DFT results

PBEsol+SOC predicts that Sr2Au3ZnGe4 [P-4m2] has a plasma frequency of 4.4 eV, a Fermi velocity v_F (rms) of 0.65 ×10⁶ m/s, a D(E_F) including both spins of 0.37 per eV per atom, an electron–phonon coupling constant λ of 0.59, a λ_tr of 0.56 and a λ_tr-weighted median phonon energy of 8.7 meV.